Calculated properties

Formula & Space group & measured & Method & Result \\
\hline
BaHg2 & P6/mmm & - & r²SCAN & mass density 9.24 g/cm3; energy relative to competing phases -57 meV/atom; cohesive energy of the solid 1.57 eV per atom; total density of states (TDOS) at E$_F$ 0.83 per eV per atom \\
lithium magnesium orthophosphate & Pna2$_1$, orthorhombic & - & r²SCAN+rVV10 & mass density 2.52 g/cm3; energy relative to competing phases 64 meV/atom; cohesive energy of the solid 5.38 eV per atom \\
La$_2$Zn$_{15}$Ga$_2$ & R$\bar{3}$m, rhombohedral & - & r²SCAN & mass density 7.43 g/cm3; cohesive energy of the solid 2.17 eV per atom; total density of states (TDOS) at E$_F$ 0.21 per eV per atom \\
K$_4$OBr$_2$ & C2/m, monoclinic & - & vdW-DF-cx & mass density 2.72 g/cm3; energy relative to competing phases 28 meV/atom \\
BaAgTeF & P4/nmm, tetragonal & - & r²SCAN+rVV10 & mass density 6.65 g/cm3; energy relative to competing phases -57 meV/atom; cohesive energy of the solid 4.41 eV per atom \\
SrRu2Ge2 & I4/mmm & - & r²SCAN & mass density 7.50 g/cm3; energy relative to competing phases -101 meV/atom; cohesive energy of the solid 4.98 eV per atom; total density of states (TDOS) at E$_F$ 0.36 per eV per atom \\
RbAgZnSb$_4$ & F222, orthorhombic & - & r²SCAN+rVV10 & mass density 5.47 g/cm3; energy relative to competing phases 82 meV/atom; cohesive energy of the solid 2.54 eV per atom; total density of states (TDOS) at E$_F$ 0.20 per eV per atom \\
Cs$_4$Pb$_4$Cl$_3$F$_9$ & P4mm, tetragonal & - & GGA-PBEsol & mass density 5.22 g/cm3 \\
Gd$_2$AuAl$_6$Si$_4$ & R$\bar{3}$m, rhombohedral & - & GGA-PBE & mass density 5.01 g/cm3; energy relative to competing phases 0 meV/atom; cohesive energy of the solid 4.19 eV per atom; total density of states (TDOS) at E$_F$ 0.33 per eV per atom \\
AgRhF$_4$ & P$\bar{4}$2$_1$m, tetragonal & - & r²SCAN+rVV10 & mass density 5.57 g/cm3; cohesive energy of the solid 3.59 eV per atom \\
delta-NbNi$_3$ & - & - & r²SCAN & mass density 9.28 g/cm3; cohesive energy of the solid 5.38 eV per atom; total density of states (TDOS) at E$_F$ 0.631 per eV per atom \\
Ba(ClO4)Cl & Pmn21 & - & r²SCAN & mass density 3.72 g/cm3; energy relative to competing phases 46 meV/atom; cohesive energy of the solid 3.52 eV per atom \\
LuNi$_2$In$_7$ & I4/mmm, tetragonal & - & r²SCAN & mass density 8.65 g/cm3; energy relative to competing phases -15 meV/atom; cohesive energy of the solid 3.35 eV per atom; total density of states (TDOS) at E$_F$ 0.31 per eV per atom \\
CsFeS2 & Immm & density 3.64 g/cm³ (X-ray density, X-ray diffraction) & r²SCAN & mass density 3.54 g/cm3; energy relative to competing phases -72 meV/atom; cohesive energy of the solid 3.91 eV per atom \\
BaGaGeH & P3m1 & - & r²SCAN+rVV10 & mass density 5.57 g/cm3; energy relative to competing phases -38 meV/atom; cohesive energy of the solid 3.55 eV per atom \\
KCd$_4$P$_3$ & P4/mmm, tetragonal & - & r²SCAN & mass density 4.84 g/cm3; cohesive energy of the solid 2.17 eV per atom \\